TlCuGa$_{2}$Br$_{8}$ [P$\bar{3}$] was studied in r²SCAN+rVV10, where its conduction-band effective mass equals 0.42 mₑ.
Within r2SCAN, Rb2CaI3Cl [Immm] is found to have a conduction-band effective mass of 0.36 mₑ.